Computed values

## NaFeN in P2₁/c, No. 14
r2SCAN meta-GGA results
shortest Fe–N bond length: 1.87 Å
shortest Na–N bond length: 2.48 Å

## olivine lithium nickel phosphate
r2SCAN+U results
shortest P–O bond length: 1.52 Å
shortest Ni–O bond length: 2.04 Å
shortest Li–O bond length: 2.08 Å

## La₅Pd₂In₁₉ in P4/mmm, No. 123
r2SCAN meta-GGA results
shortest Pd–In bond length: 2.81 Å
nearest-neighbour In–In distance: 2.99 Å
shortest La–In bond length: 3.32 Å

## cubic palladium disulfide
r2SCAN meta-GGA results
nearest-neighbour S–S distance: 2.02 Å
shortest Pd–S bond length: 2.52 Å